Ca2SnO4 [I4/mmm] by DFT-HSE06 => conventional cell volume 192.1 Å³, number of formula units Z 2, volume per atom 13.72 Å³